Simulation summary

1. BaBe2(BO3)2 (Fddd), electrons: r2SCAN + spin-orbit coupling thermoelectric power at 300 K and a carrier density of 1e+18 cm⁻³ -424 uV/K, thermoelectric power at 300 K and a carrier density of 1e+19 cm⁻³ -237 uV/K, thermoelectric power at 300 K and a carrier density of 1e+20 cm⁻³ -118 uV/K, thermoelectric power at 300 K and a carrier density of 1e+21 cm⁻³ -44 uV/K
2. LuBi$_2$O$_4$Br (P4/mmm): DFT (r2SCAN) wavenumber of the most intense Raman band 58 1/cm, percentage of the total Raman spectral area in the strongest line 31, Raman efficiency of the strongest peak 320 ×10⁻⁹ per cm per sr, total Raman scattering efficiency 1000 ×10⁻⁹ per cm per sr, average high-frequency dielectric constant ε$_∞$ 5.38
3. RuRh8 (I4/mmm): DFT (r2SCAN) ε$_2$ at 3 eV excluding the intraband (Drude) term 18, ε$_2$ at 5 eV excluding the intraband (Drude) term 4.0
4. terbium iron borate (R32): r2SCAN+U maximum atomic-sphere spin moment excluding 4f moments 4.04 Bohr magnetons